Computed values

Formula, Symmetry, Method, Gap slope with pressure [meV/GPa], Calculated gap slope with log volume [eV], Calculated least direct gap slope with log volume [eV], Hydrostatic bulk modulus [GPa]
O11Ta2W2, R-3m, r2SCAN+rVV10, 20.6, -0.87, -0.95, 42.4